Compound  Space group  Functional  Result
C20H20S4Sn  I-4, No. 82  r2SCAN+rVV10  cell volume (Z = 2) 990.9 Å³; volume per atom 11.01 Å³
CdO  F-43m  PET-OMat-S (machine-learned potential)  cell volume 136.8 Å³; number of atoms in the cell 8
BaCo4GeO7  F-43m, No. 216  r2SCAN+U  cell volume 621.9 Å³; number of atoms in the cell 52; volume per atom 11.96 Å³
LaAlO3 (lanthanum aluminium oxide)  Cmcm, No. 63  MACE-MPA-0+D3(BJ) (machine-learned potential)  cell volume (Z = 12) 886.1 Å³; volume per atom 14.77 Å³
ScAlGa  Cmcm  WC  cell volume (Z = 4) 215.9 Å³
TiRe  Cmmm, No. 65  PET-MAD-S 1.6 (machine-learned potential)  cell volume (Z = 2) 60.84 Å³
NaLiTaNbO6  C2, No. 5  BLYP  cell volume (20 atoms) 276.4 Å³
Pb5Po3Se2  R-3m  r2SCAN+rVV10  cell volume (hexagonal axes) 993.0 Å³; number of formula units Z 3
CuAgIn  Pnma, No. 62  r2SCAN  cell volume (Z = 4) 202.8 Å³
HfPtS4  C2/m, No. 12  HSE06+D3(BJ)  cell volume 232.2 Å³; number of atoms in the cell 12
MgO2 (magnesium dioxide)  Pa-3, No. 205  PBE  cell volume (12 atoms) 117.6 Å³
BaBO3  P1, No. 1  PBEsol  cell volume 154.7 Å³; number of atoms in the cell 10
CoNi2Al4  R-3m  r2SCAN  cell volume (hexagonal axes) 269.2 Å³; number of atoms in the cell 21
NaPbGdCl6  P-1, No. 2  r2SCAN  cell volume 489.6 Å³; number of formula units Z 2
ZrWN2  P-6m2, No. 187  revTPSS  cell volume 43.70 Å³; number of atoms in the cell 4
MgPtNiIn  F-43m, No. 216  PET-OMat-S (machine-learned potential)  cell volume 256.8 Å³; number of atoms in the cell 16
(PCl3)(PI3)  P31m, No. 157  rev-vdW-DF2  cell volume 303.8 Å³; number of formula units Z 1
CsLiCrO4 (lithium cesium chromate)  F-43m, No. 216  AM05  cell volume 552.8 Å³; number of atoms in the cell 28; volume per atom 19.74 Å³
TiVO4  P-421m, No. 113  PBE  cell volume 124.2 Å³; number of formula units Z 2
Ti2NbVSi4  Pmmm, No. 47  OFR2  cell volume 113.8 Å³; number of formula units Z 1; volume per atom 14.23 Å³
Re2Al  I4/mmm, No. 139  HSE06  cell volume 84.60 Å³; number of formula units Z 2; volume per atom 14.10 Å³
Zr2Se3S  Pmn21, No. 31  r2SCAN+rVV10  cell volume 304.3 Å³; number of atoms in the cell 12
BaMgOTe  R3m  PBE  cell volume (hexagonal axes) 308.9 Å³; number of atoms in the cell 12
La3NTe3  P-1, No. 2  r2SCAN+rVV10  cell volume 437.5 Å³; number of formula units Z 2; volume per atom 31.25 Å³